DFT results

| Crystal | Symmetry | Theory | Result |
|---|---|---|---|
| Na4Ni5O10 | P-1 | r2SCAN+U | total magnetic moment 0.00 μB per formula unit |
| Zn2VHf | R-3m, rhombohedral | DFT-r2SCAN | net moment 0.00 μB/formula unit |